compound & space group & functional & result \\
\hline
La$_{5}$Sn$_{13}$ & Immm & r2SCAN & smallest tin–tin separation d$_{min}$ 2.87 Å; nearest-neighbour bond length d(La–Sn) 3.19 Å \\
Y$_{3}$MgAl$_{8}$ & R3m & r2SCAN & smallest aluminum–aluminum separation d$_{min}$ 2.74 Å; nearest-neighbour bond length d(Y–Al) 3.19 Å; nearest-neighbour bond length d(Mg–Al) 3.21 Å \\
Pd$_{2}$Pt$_{5}$B$_{2}$ & P$\bar{1}$ & r2SCAN & nearest-neighbour bond length d(Pt–B) 2.01 Å; nearest-neighbour bond length d(Pd–B) 2.13 Å \\
MnV$_{5}$Cl$_{12}$ & C2/m & r2SCAN+U+rVV10 & nearest-neighbour bond length d(V–Cl) 2.49 Å; nearest-neighbour bond length d(Mn–Cl) 2.53 Å \\
C$_{15}$H$_{10}$F$_{2}$O & P$\bar{1}$ & r2SCAN+rVV10 & nearest-neighbour bond length d(C–H) 1.08 Å; nearest-neighbour bond length d(C–O) 1.23 Å; smallest carbon–carbon separation d$_{min}$ 1.34 Å; nearest-neighbour bond length d(C–F) 1.35 Å \\
SrZnO$_{2}$ & Pnma & r2SCAN & nearest-neighbour bond length d(Zn–O) 1.94 Å; nearest-neighbour bond length d(Sr–O) 2.57 Å \\
MnAu$_{6}$Zn & C2/m & r2SCAN & nearest-neighbour bond length d(Au–Zn) 2.80 Å; nearest-neighbour bond length d(Mn–Au) 2.83 Å; smallest gold–gold separation d$_{min}$ 2.84 Å \\
tolbachite (CuCl$_{2}$) & C2/m & r2SCAN+U+rVV10 & nearest-neighbour bond length d(Cu–Cl) 2.28 Å \\
MgZrNi2 & Fm-3m & r2SCAN & nearest-neighbour bond length d(Mg–Ni) 2.69 Å; nearest-neighbour bond length d(Zr–Ni) 2.69 Å \\
Ba4RhI5 & C2/m & r2SCAN+rVV10 & nearest-neighbour bond length d(Ba–Rh) 3.09 Å; nearest-neighbour bond length d(Ba–I) 3.40 Å \\
BaPbBe2F8 & C2/m & r2SCAN & nearest-neighbour bond length d(Be–F) 1.55 Å; nearest-neighbour bond length d(Pb–F) 2.49 Å; nearest-neighbour bond length d(Ba–F) 2.64 Å \\
UCeK$_2$Te$_4$ & P2/m & r2SCAN+rVV10 & nearest-neighbour bond length d(U–Te) 3.19 Å; nearest-neighbour bond length d(Ce–Te) 3.21 Å; nearest-neighbour bond length d(K–Te) 3.50 Å \\
Sr3MgIn12 & P4/mmm & r2SCAN & smallest indium–indium separation d$_{min}$ 3.15 Å; nearest-neighbour bond length d(Mg–In) 3.21 Å; nearest-neighbour bond length d(Sr–In) 3.34 Å \\
orthorhombic LiRb2AsS4 & Fddd & r2SCAN+rVV10 & nearest-neighbour bond length d(As–S) 2.17 Å; nearest-neighbour bond length d(Li–S) 2.39 Å; nearest-neighbour bond length d(Rb–S) 3.40 Å \\
Ca3Au2Pb & P4/mmm & r2SCAN & nearest-neighbour bond length d(Ca–Au) 3.12 Å; nearest-neighbour bond length d(Ca–Pb) 3.38 Å \\
YZrGa$_{4}$ & I$\bar{4}$m2 & r2SCAN & smallest gallium–gallium separation d$_{min}$ 2.32 Å; nearest-neighbour bond length d(Zr–Ga) 3.07 Å; nearest-neighbour bond length d(Y–Ga) 3.09 Å \\
Rb3Ca2BiO6 & C2/m & r2SCAN & nearest-neighbour bond length d(Bi–O) 2.16 Å; nearest-neighbour bond length d(Ca–O) 2.40 Å; nearest-neighbour bond length d(Rb–O) 2.82 Å \\
GaVO$_{3}$ & P2$_{1}$/m & r2SCAN+U & nearest-neighbour bond length d(Ga–O) 1.83 Å; nearest-neighbour bond length d(V–O) 2.03 Å \\
NaCl-type TmN & - & r2SCAN & nearest-neighbour bond length d(Tm–N) 2.39 Å \\
Mg$_{3}$ZrPd$_{4}$ & P4/mmm & r2SCAN & nearest-neighbour bond length d(Mg–Pd) 2.73 Å; nearest-neighbour bond length d(Zr–Pd) 2.89 Å \\
Sr$_{3}$CuSb$_{2}$O$_{9}$ & C2/m & r2SCAN & nearest-neighbour bond length d(Cu–O) 1.91 Å; nearest-neighbour bond length d(Sb–O) 1.93 Å; nearest-neighbour bond length d(Sr–O) 2.61 Å \\
Ba$_{7}$Fe$_{5}$Ge$_{2}$O$_{20}$ & R$\bar{3}$m & r2SCAN+U & nearest-neighbour bond length d(Ge–O) 1.72 Å; nearest-neighbour bond length d(Fe–O) 1.86 Å; nearest-neighbour bond length d(Ba–O) 2.53 Å \\
LiLaIn$_{2}$Br$_{6}$ & P2$_{1}$/c & r2SCAN+rVV10 & nearest-neighbour bond length d(Li–Br) 2.72 Å; nearest-neighbour bond length d(La–Br) 2.93 Å; nearest-neighbour bond length d(In–Br) 3.21 Å \\
KSrPtO3 & C2/m & r2SCAN & nearest-neighbour bond length d(Pt–O) 1.94 Å; nearest-neighbour bond length d(Sr–O) 2.45 Å; nearest-neighbour bond length d(K–O) 2.70 Å \\
C$_{12}$H$_{18}$CdN$_{10}$O$_{10}$P$_{2}$ & P$\bar{1}$ & r2SCAN+rVV10 & nearest-neighbour bond length d(O–H) 0.97 Å; nearest-neighbour bond length d(N–H) 1.04 Å; nearest-neighbour bond length d(C–H) 1.08 Å; smallest nitrogen–nitrogen separation d$_{min}$ 1.32 Å; nearest-neighbour bond length d(C–N) 1.34 Å; smallest carbon–carbon separation d$_{min}$ 1.37 Å \\
ZrTaNi2 & Amm2 & r2SCAN & smallest nickel–nickel separation d$_{min}$ 2.53 Å; nearest-neighbour bond length d(Ta–Ni) 2.60 Å; nearest-neighbour bond length d(Zr–Ni) 2.63 Å \\
YSb3O9 & Cmcm & r2SCAN & nearest-neighbour bond length d(Sb–O) 1.92 Å; nearest-neighbour bond length d(Y–O) 2.34 Å \\
Ta$_{4}$NiP & I422 & r2SCAN & nearest-neighbour bond length d(Ni–P) 2.46 Å; nearest-neighbour bond length d(Ta–Ni) 2.61 Å \\
SrYCu$_{2}$O$_{5}$ & P4/mmm & r2SCAN & nearest-neighbour bond length d(Cu–O) 1.93 Å; nearest-neighbour bond length d(Y–O) 2.38 Å; nearest-neighbour bond length d(Sr–O) 2.70 Å \\
La$_{2}$Tc$_{2}$O$_{9}$ & P$\bar{1}$ & r2SCAN & nearest-neighbour bond length d(Tc–O) 1.75 Å; nearest-neighbour bond length d(La–O) 2.45 Å \\
Nb$_{2}$MoZn & P4/mmm & r2SCAN & nearest-neighbour bond length d(Nb–Mo) 2.77 Å; nearest-neighbour bond length d(Nb–Zn) 2.79 Å \\
SrCo$_{3}$P$_{2}$ & C2/m & r2SCAN & nearest-neighbour bond length d(Co–P) 2.17 Å; nearest-neighbour bond length d(Sr–P) 3.12 Å \\